SrCoN (space group P4/mmm, #123), temperature: 300; r2SCAN; share of the heat-carrying phonons' scattering that is by four-phonon collisions at 300 K by the Boltzmann equation in r2SCAN 13.8 %; free path beyond which half of the heat is carried at 300 K by the Boltzmann equation in r2SCAN 66.0 nm